Computed values

Ba2SbAsO6 in Cm
functional: PBEsol
unit-cell volume (Z = 4): 583.5 Å³
volume per atom: 14.59 Å³

MnRhNiGe in F-43m
functional: RPBE
unit-cell volume (16 atoms): 220.3 Å³

WSTe in Pm
functional: PET-OMAD-S+D3(BJ) (machine-learned potential)
unit-cell volume (Z = 2): 121.4 Å³

TaNb2W3 in P4/mmm
functional: r²SCAN+SOC
unit-cell volume (Z = 1): 100.8 Å³
volume per atom: 16.80 Å³

Ni3RhAl4 in Im-3m
functional: PET-OMAD-S (machine-learned potential)
unit-cell volume (Z = 2): 194.9 Å³

NiAg in Cmmm
functional: PBE
unit-cell volume: 58.13 Å³
number of atoms in the cell: 4
volume per atom: 14.53 Å³

TiOH2 in P4/mmm
functional: LDA
unit-cell volume: 47.90 Å³
number of formula units Z: 1

K2Li2PbO4 in C2/m
functional: PBEsol
unit-cell volume (18 atoms): 242.2 Å³

LaScZnIn in P42/mmc
functional: TM
unit-cell volume: 195.5 Å³
number of formula units Z: 2

ordered Sr2Mg0.5Zn0.5Pt3F18 in P-1
functional: r²SCAN0
unit-cell volume (48 atoms): 690.7 Å³

RuFe8 in I4/mmm
functional: PBEsol
remark: doubtful
unit-cell volume: 190.3 Å³
number of formula units Z: 2
volume per atom: 10.57 Å³

Co2Al2Si in P-3m1
functional: r²SCAN
unit-cell volume: 63.15 Å³
number of formula units Z: 1

ordered Hf0.5Zr0.5Mo3N4 in Fmmm
functional: r²SCAN
unit-cell volume: 685.1 Å³
number of atoms in the cell: 64

Y3Al5 in Cmcm
functional: r²SCAN
unit-cell volume: 706.6 Å³
number of atoms in the cell: 32
volume per atom: 22.08 Å³

Ca2NiP2 in C2/m
functional: r²SCAN
unit-cell volume (Z = 4): 391.8 Å³

LiNiZn in Imm2
functional: PBEsol
unit-cell volume: 70.56 Å³
number of atoms in the cell: 6
volume per atom: 11.76 Å³